DFT results

r2SCAN+rVV10 run on MnBaSbAs [Imm2] finished: total magnetic moment per atom = 0.00 Bohr magnetons per atom
HSE run on LiSbS2 [P4/mmm] finished: total magnetic moment per atom = 0.00 Bohr magnetons per atom
r2SCAN+rVV10 run on NaCaTa2O6 [Amm2] finished: total magnetic moment per atom = 0.00 Bohr magnetons per atom
r2SCAN+rVV10 run on Al3Zr5 [P63/mcm] finished: total magnetic moment per atom = 0.00 Bohr magnetons per atom
GGA-PBEsol run on NaAu (sodium auride) [R-3m] finished: total magnetic moment per atom = 0.00 Bohr magnetons per atom
r²SCAN run on Rh5Ni15Sc3P6 [R3m] finished: total magnetic moment per atom = 0.00 Bohr magnetons per atom
r2SCAN+rVV10 run on TcNdB2O8 [P-1] (remark: 4f moments left out) finished: total magnetic moment per atom = 0.00 Bohr magnetons per atom
r²SCAN run on NiSiSe [P213] finished: total magnetic moment per atom = 0.00 Bohr magnetons per atom